DFT results

When NbPt in P63/mmc, hexagonal is calculated with r2SCAN meta-GGA, the resistivity times mean free path, ρλ (in the basal plane) is 8.868 10⁻¹⁶ Ω m² and the resistivity times mean free path, ρλ (along c) is 10.80 10⁻¹⁶ Ω m².

We ran r2SCAN meta-GGA on HfTaC in P3m1, trigonal (using the HfMoC cell parameters) and found that its resistivity times mean free path, ρλ (in the basal plane) is 8.416 10⁻¹⁶ Ω m² and its resistivity times mean free path, ρλ (along c) is 8.661 10⁻¹⁶ Ω m².